| formula | symmetry | functional | remark | result |
|---|---|---|---|---|
| Bi2RuFeO6 | R3 | DFT (r2SCAN) | another spin order may be lower | net magnetic moment 4.89 μB per formula unit |
| hexagonal NaY₄C₃ | P6₃/mmc, hexagonal | DFT (r2SCAN) | the magnetic order is undecided | net moment per formula unit 0.61 μB |
| orthorhombic Ti₃CuP₂ | Pmc2₁, orthorhombic | DFT (r2SCAN) | the magnetic order is undecided | net magnetic moment 0.00 μB per formula unit |
| BiI3 | Pnma | DFT-PBE | - | magnetic moment per formula unit 0.00 μB |
| hexagonal FeTaS₄ | P6̄m2, hexagonal | PBE+D3(BJ) | another spin order may be lower | total magnetic moment 1.45 μB per formula unit |
| trigonal Ga₄SbAs₃ | P3m1, trigonal | r²SCAN+rVV10 | - | magnetic moment 0.00 μB/formula unit |
| hexagonal URu₃B₂ | P6/mmm, hexagonal | DFT (r2SCAN) | - | net magnetic moment 1.36 μB/formula unit |
| orthorhombic NiIn₂S₄ | Imma, orthorhombic | DFT (r2SCAN) | - | magnetic moment 0.00 μB/formula unit |
| rhombohedral PdNi₃ | R3̄m, rhombohedral | hybrid DFT (HSE06) | - | total magnetic moment 2.68 μB per formula unit |
| monoclinic Na₂ScMnO₄ | P2/m, monoclinic | DFT-PBEsol | another spin order may be lower | net magnetic moment 4.0 μB/formula unit |
| rhombohedral La₂Cu₉Al₈ | R3̄m, rhombohedral | DFT (r2SCAN) | - | magnetic moment 0.00 μB/formula unit |
| monoclinic Ca₂CrNbO₆ | P2₁/m, monoclinic | DFT (r2SCAN) | - | magnetic moment per formula unit 0.00 μB |
| monoclinic Cs₃Ac₂NpTe₆ | C2/m, monoclinic | r²SCAN+rVV10 | - | total magnetic moment 4.00 μB/formula unit |
| breathing pyrochlore CuInCr₄S₈ | - | DFT (r2SCAN) | - | total magnetic moment 0.00 μB/formula unit |
| VBe12 | I4/mmm | DFT (r2SCAN) | - | total spin moment 0.00 μB/formula unit |
| tetragonal Tl₂TeO₄ | P4₂/mbc, tetragonal | DFT (r2SCAN) | - | total magnetic moment 0.00 μB per formula unit |
| monoclinic Hf₃MoSi₄ | Pm, monoclinic | DFT-PBEsol | - | net moment 0.45 μB/formula unit |
| monoclinic Cu₅CoSbO₆ | Cc, monoclinic | DFT (r2SCAN) | another spin order may be lower | total spin moment 3.00 μB per formula unit |
| rhombohedral KPaO₃ | R3̄c, rhombohedral | r²SCANh | - | total spin moment 0.00 μB per formula unit |
| tetragonal LaOBr | P4/nmm, tetragonal | DFT (r2SCAN) | - | magnetic moment per formula unit 0.00 μB |
| monoclinic Rb₂Ca₂NpO₆ | C2/m, monoclinic | DFT (r2SCAN) | - | total spin moment 1.00 μB/formula unit |
| monoclinic Na₃FeO₃ | P2₁/c, monoclinic | r²SCAN+U | - | magnetic moment 0.00 μB per formula unit |
| L12 Fe₃Al | Pm3̄m, cubic | DFT (LDA) | - | total spin moment 6.06 μB per formula unit |
| triclinic Pr₈V₄O₁₅(AsO₄)₄Se | P1, triclinic | DFT (r2SCAN) | 4f moments left out | total magnetic moment 0.00 μB/formula unit |
| monoclinic Mo₃Te₂O₁₅ | Cc, monoclinic | DFT (r2SCAN) | - | magnetic moment per formula unit 0.00 μB |
| trigonal Li₂VO₂ | P3̄m1, trigonal | r²SCAN+rVV10 | - | total magnetic moment 0.00 μB per formula unit |
| monoclinic Mn₂CrO₆ | P2₁/c, monoclinic | r²SCAN+U | - | magnetic moment 0.00 μB per formula unit |
| KBaTi2O6 | Fm-3m | GAM | - | total spin moment per formula unit 0.00 μB |
| monoclinic GeH₂Br₂ | P2₁, monoclinic | r²SCAN+D4 | - | magnetic moment per formula unit 0.00 μB |
| monoclinic Na₃CeAc₂S₆ | C2/m, monoclinic | r²SCAN+rVV10 | - | total magnetic moment 1.00 μB per formula unit |
| tetragonal CsNa₂BP₂ | I4/mmm, tetragonal | rev-vdW-DF2 | - | net moment per formula unit 0.00 μB |
| PaRhP | P-6m2 | DFT (r2SCAN) | - | magnetic moment per formula unit 0.00 μB |